Within r2SCAN+rVV10, MnMo6Te6 [C2/m] is found to have a sizes of spin moments (with spin-orbit coupling, Mn) of 4.33 μB and a net spin moment (with spin-orbit coupling) of 4.80 μB per formula unit.
Within DFT (r2SCAN), monoclinic Co3Ni4Pt2 [C2/m, #12] is found to have a sizes of spin moments (with spin-orbit coupling, Co) of 2.04 μB, a sizes of spin moments (with spin-orbit coupling, Ni) of 0.84 μB, a sizes of spin moments (with spin-orbit coupling, Pt) of 0.37 μB and a net spin moment (with spin-orbit coupling) of 9.53 μB per formula unit.
Within r2SCAN+rVV10, K2Sc2NpSe6 [C2/m] is found to have a sizes of spin moments (with spin-orbit coupling, Np) of 2.87 μB.
PuO3 [Pm-3m] was studied in DFT (r2SCAN), where its sizes of spin moments (with spin-orbit coupling, Pu) equals 1.97 μB, its sizes of spin moments (with spin-orbit coupling, O) equals 0.18 μB and its net spin moment (with spin-orbit coupling) equals 1.84 μB per formula unit.
monoclinic K2Li2NpTe4 [C2/m, #12] was studied in r2SCAN+rVV10, where its sizes of spin moments (with spin-orbit coupling, Np) equals 3.11 μB.
tetragonal MnCuAu5 [P4/mmm, #123] was studied in DFT (r2SCAN), where its sizes of spin moments (with spin-orbit coupling, Mn) equals 4.39 μB.
Within r2SCAN+rVV10, rhombohedral K3NaU3S8 [R-3m, #166] is found to have a sizes of spin moments (with spin-orbit coupling, U) of 1.78 μB and a net spin moment (with spin-orbit coupling) of 5.67 μB per formula unit.
Within r2SCAN+U, Rb2Tl3PuO6 [C2/m] is found to have a sizes of spin moments (with spin-orbit coupling, Pu) of 1.09 μB.
monoclinic Tl4PaSe4 [C2/m, #12] was studied in r2SCAN+rVV10, where its sizes of spin moments (with spin-orbit coupling, Pa) equals 0.87 μB.
cubic Sr2NiWO6 was studied in r2SCAN+U, where its sizes of spin moments (with spin-orbit coupling, Ni) equals 1.71 μB.
Within DFT (r2SCAN), MnPt5Ga [P4/mmm] is found to have a sizes of spin moments (with spin-orbit coupling, Mn) of 4.04 μB and a net spin moment (with spin-orbit coupling) of 4.19 μB per formula unit.
Within DFT (r2SCAN), tetragonal Y2VPt3Si4 [P-4m2, #115] is found to have a sizes of spin moments (with spin-orbit coupling, V) of 1.84 μB.
Within DFT (r2SCAN), orthorhombic LiHgZn2F8 [Cmmm, #65] is found to have a sizes of spin moments (with spin-orbit coupling, Hg) of 0.28 μB.
orthorhombic K3ReS4 [Cmc21, #36] was studied in r2SCAN+rVV10, where its sizes of spin moments (with spin-orbit coupling, Re) equals 0.84 μB.
Tutton salt Tl2Mn(SeO4)2·6H2O was studied in r2SCAN+U, where its sizes of spin moments (with spin-orbit coupling, Mn) equals 4.27 μB and its net spin moment (with spin-orbit coupling) equals 5.00 μB per formula unit.
Within DFT (r2SCAN), orthorhombic SrFeHf2N4 [Cmcm, #63] is found to have a sizes of spin moments (with spin-orbit coupling, Fe) of 2.73 μB.
Within r2SCAN+U, trigonal RaV2F6 [P-31m, #162] is found to have a sizes of spin moments (with spin-orbit coupling, V) of 2.28 μB.
Within DFT (r2SCAN), tetragonal Fe6AlSn [P4/mmm, #123] is found to have a sizes of spin moments (with spin-orbit coupling, Fe) of 2.71 μB and a net spin moment (with spin-orbit coupling) of 15.37 μB per formula unit.
monoclinic MnAu6Al2 [C2/m, #12] was studied in DFT (r2SCAN), where its sizes of spin moments (with spin-orbit coupling, Mn) equals 4.16 μB.
monoclinic RbMnVI6 [C2, #5] was studied in r2SCAN+U+rVV10, where its sizes of spin moments (with spin-orbit coupling, Mn) equals 4.61 μB, its sizes of spin moments (with spin-orbit coupling, V) equals 2.03 μB and its net spin moment (with spin-orbit coupling) equals 7.01 μB per formula unit.
Within DFT (r2SCAN), TaCo2Ir [P4/mmm] is found to have a sizes of spin moments (with spin-orbit coupling, Ta) of 0.23 μB, a sizes of spin moments (with spin-orbit coupling, Co) of 1.03 μB and a net spin moment (with spin-orbit coupling) of 1.61 μB per formula unit.
Within r2SCAN+U, trigonal FrFeCr2O8 [P-3, #147] is found to have a sizes of spin moments (with spin-orbit coupling, Fe) of 4.00 μB.
AlCm3TiS7 [P63] was studied in DFT (r2SCAN), where its sizes of spin moments (with spin-orbit coupling, Cm) equals 6.51 μB, its sizes of spin moments (with spin-orbit coupling, Ti) equals 1.20 μB and its net spin moment (with spin-orbit coupling) equals 4.84 μB per formula unit.
trigonal BaAlIrO6 [P312, #149] was studied in DFT (r2SCAN), where its sizes of spin moments (with spin-orbit coupling, Ir) equals 0.63 μB.
Within DFT (r2SCAN), tetragonal Ti2FePt [P4/mmm, #123] is found to have a sizes of spin moments (with spin-orbit coupling, Ti) of 0.51 μB and a sizes of spin moments (with spin-orbit coupling, Fe) of 2.06 μB.
Within r2SCAN+U, triclinic CsPuI6 [P-1, #2] is found to have a sizes of spin moments (with spin-orbit coupling, Pu) of 4.20 μB.
cubic Cs2TlMoBr6 [Fm-3m, #225] was studied in r2SCAN+U+rVV10, where its sizes of spin moments (with spin-orbit coupling, Mo) equals 2.32 μB.
Within DFT (r2SCAN), ScNiPdPt [Pmmm] is found to have a sizes of spin moments (with spin-orbit coupling, Ni) of 0.54 μB and a net spin moment (with spin-orbit coupling) of 0.55 μB per formula unit.
trigonal La2PuS3 [P-3m1, #164] was studied in DFT (r2SCAN), where its sizes of spin moments (with spin-orbit coupling, Pu) equals 4.82 μB and its net spin moment (with spin-orbit coupling) equals 5.32 μB per formula unit.
Within r2SCAN+rVV10, Cs2KSnBr6 [I4/m] is found to have a sizes of spin moments (with spin-orbit coupling, Sn) of 0.24 μB.
triclinic SnV3O8 [P1, #1] was studied in r2SCAN+U, where its sizes of spin moments (with spin-orbit coupling, V) equals 0.82 μB and its net spin moment (with spin-orbit coupling) equals 3.00 μB per formula unit.
Within r2SCAN+U, orthorhombic PbCuHgO4 [Imma, #74] is found to have a sizes of spin moments (with spin-orbit coupling, Cu) of 0.69 μB.